Calculations on orthorhombic NaHgCl₃ (No. 62) with r2SCAN+rVV10 yield a conventional cell volume of 517.4 Å³ and a number of atoms in the cell of 20. Calculations on rhombohedral ordered Ga₀.₅Al₀.₅P (No. 160) with GFN1-xTB (tight binding) yield a volume of the unit cell (hexagonal axes) of 262.9 Å³ and a number of atoms in the cell of 12. With r2SCAN meta-GGA, we obtain for PbCaRu2O6 (I-42m) a unit-cell volume of 239.1 Å³, a number of formula units Z of 2 and a volume per atom of 11.96 Å³. With HSE06 hybrid DFT, we obtain for MnCr3Al4B4 (Cm) a unit-cell volume of 267.5 Å³ and a number of atoms in the cell of 24. Calculations on monoclinic Zr₂Ti₂Co (No. 12) with r2SCAN meta-GGA yield a unit-cell volume (20 atoms) of 365.4 Å³. With r2SCAN meta-GGA, we obtain for rhombohedral Ba₁₀N₅ClF₄ (No. 166) a volume of the conventional unit cell (hexagonal axes, Z = 3) of 1432 Å³ and a volume per atom of 23.86 Å³. Calculations on rhombohedral LaAlO₃ with r2SCAN meta-GGA yield a unit cell volume (hexagonal axes, Z = 6) of 327.3 Å³. With r2SCAN meta-GGA, we obtain for orthorhombic Au₃In₂Ga (No. 63) a volume of the unit cell (24 atoms) of 499.7 Å³.